DFT results

rev-vdW-DF2 run on hexagonal GaBNAs (P-6m2), -2% isotropic strain within the (0001) plane finished: lowest zone-center optical phonon frequency (negative if imaginary) = -88.87 cm^-1
HSE06 run on corundum-type V2O3 (R-3c), (11-20) surface plane, thickness t = 9.5 Å (remark: doubtful) finished: calculated band gap = 0.70 eV [observed: bulk V2O3 (phase not stated): band gap 0.66 eV (70 K)]
r2SCAN+rVV10 run on 1L MoSi2N4/TiSe2 finished: work per unit area to rigidly separate the interface = 0.297 J/m², interfacial spacing = 3.37 Å, contact work function = 5.444 eV, ΔE_vac on adding the sheet = -0.161 eV
r2SCAN run on natisite-type Na2TiGeO5 finished: energy above hull (E_hull) = 0.0 meV/atom, energy of cohesion = 5.21 eV per atom, crystal density = 3.61 g/cc [observed: density 3.56 g/cm³ (single crystal, X-ray density, X-ray diffraction)]
r2SCAN run on rhombohedral HgZr4(PO4)6 (R-3) finished: energy above hull (E_hull) = 0.0 meV/atom, energy of cohesion = 6.01 eV per atom, crystal density = 3.67 g/cc, DFT+SOC formation energy = -2.812 eV per atom
PBEsol+SOC run on B2 LaTl finished: superconducting gap parameter Δ = 0.036 meV, λL = 73 nm, ξ = 1500 nm, electronic heat capacity coefficient renormalised by electron-phonon coupling = 6.4 mJ/(K² mol of formula units), total DOS at the Fermi level (both spins) = 0.93 per eV per atom, Drude plasma frequency = 3.3 eV
r2SCAN+rVV10 run on BaTe (Pm-3m) finished: vibrational Helmholtz energy A_vib at 50 K = 12 meV/atom, vibrational Helmholtz energy A_vib at 100 K = 1 meV/atom, vibrational Helmholtz energy A_vib at 200 K = -35 meV/atom, vibrational Helmholtz energy A_vib at 298 K = -84 meV/atom, vibrational Helmholtz energy A_vib at 600 K = -277 meV/atom, vibrational Helmholtz energy A_vib at 1000 K = -595 meV/atom
r2SCAN with HSE06 band edges run on monoclinic CaMgSi2O6 (C2/c), magnesium-on-calcium antisite defect, at the chemical potential limit most favorable to the defect finished: E_form (EF at midgap) = -0.04 eV
HSE06 run on orthorhombic LaCu3Ti4O12 (Immm) finished: maximum atomic magnetic moment μ_max = 0.74 μ_B, net magnetization = 0.11 T, energy of the lowest non-ferromagnetic order relative to the ferromagnetic state = 1 meV per magnetic atom
r2SCAN+SOC run on hexagonal W3MoSe4S4 (P-6m2), CB electrons (remark: The undoped crystal's own electrons and holes change the coefficient by 10 μV/K or more up to 10¹⁹ per cm³ at 900 K, and the second set's often at heavier doping and lower temperature too. Those values hang on the gap, and on giving electrons and holes the same relaxation time. r2SCAN usually makes a gap too narrow. HSE06 gives these bands a gap of 0.95 eV) finished: Seebeck coefficient at room temperature and a carrier concentration of 1e+18 cm⁻³ = -503 μV K⁻¹, Seebeck coefficient at room temperature and a carrier concentration of 1e+19 cm⁻³ = -306 μV K⁻¹, Seebeck coefficient at room temperature and a carrier concentration of 1e+20 cm⁻³ = -116 μV K⁻¹, Seebeck coefficient at room temperature and a carrier concentration of 1e+21 cm⁻³ = -41 μV K⁻¹
r2SCAN+rVV10 run on tetragonal SrPbS2 (I41/amd), (100) surface plane finished: E_vac − E_VBM = 4.45 eV
r2SCAN run on orthorhombic Pr2SiO4Te (Pbcm) finished: optical dielectric constant = 5.60, ionic dielectric constant = 14.8, refractive index = 2.37, Δn = 0.035, reflectance R (hν < Eg) = 0.165, αel = 19.0 Å³ per formula unit
DD-RSH-CAM run on triclinic CaSi2O5, phosphorus-for-silicon substitution, crystallographic site 2i, (x, y, z) = (0.37, 0.3, 0.93) finished: (+/-) defect level above the top of the valence band = 6.90 eV, (+/-) defect level below the bottom of the conduction band = 2.08 eV
r2SCAN run on cubic Co6Sn2B (Fm-3m), (111) surface plane finished: specific surface energy = 1.40 J/m²
PET-OMat-S (machine-learned potential) run on orthorhombic Cu2HgSnSSe3 (Aem2) finished: vt (polycrystal) = 1.745 km s⁻¹, Debye temperature from elastic constants = 200.3 K
PET-OMAD-S (machine-learned potential) run on tetragonal HfO2 (P42/nmc) finished: stiffness matrix element C44 = 28.48 GPa, polycrystalline Poisson's ratio ν (Hill average) = 0.323 [observed: HfO2 (phase not stated): Poisson's ratio 0.25 (bulk value)]
r2SCAN run on BeCN2 (I-42d) finished: electron polaron coupling constant α = 1.51, conduction-band polaron binding energy = 171 meV, electron polaron mass = 1.2 m₀, Fröhlich polaron coupling constant for holes = 2.41, E_bind of the hole polaron = 271 meV, hole polaron effective mass = 3.4 m₀
r2SCAN+rVV10 run on rhombohedral KTlPb2Cl6 (R3) finished: G = 3.8 GPa, elastic modulus (E) = 10.6 GPa, Poisson coefficient = 0.40, crystal density = 4.51 g/cc, bulk modulus = 11.7 GPa, universal elastic anisotropy (AU) = 5.5
r2SCAN+rVV10 run on trigonal CsHgI (P-3m1) finished: absolute value of the nuclear quadrupole coupling constant of iodine = 35.7 MHz, highest NQR transition frequency for I = 10.7 MHz
r2SCAN+U run on MgMn3O7 (R-3) finished: E_f = -2.06 eV per atom
PBEsol run on tetragonal Rb3OsO4 (I4/mmm) finished: spin polarization ratio near the Fermi energy = 99.15 %, maximum spin magnetic moment on a single atom = 0.604 μ_B
r2SCAN+U run on Ca2CrWO6 (P-1) finished: Cr magnetic moment = 2.33 μ_B
r2SCAN run on tetragonal SrAu2ZnGa (I-4m2) finished: 11 component of the elastic stiffness tensor in Voigt notation = 90.1 GPa, 12 component of the elastic stiffness tensor in Voigt notation = 58.9 GPa, 13 component of the elastic stiffness tensor in Voigt notation = 69.7 GPa, 33 component of the elastic stiffness tensor in Voigt notation = 94.5 GPa, 44 component of the elastic stiffness tensor in Voigt notation = 25.6 GPa, 66 component of the elastic stiffness tensor in Voigt notation = 11.5 GPa
r2SCAN+rVV10 run on Fm-3m DyH2(111)/P-4m2 InGaP2(100) [zincblende (110)] stack (remark: this method failed a lab check: work of separation) finished: work per unit area to separate the interface into two free surfaces = 1.36 J/m²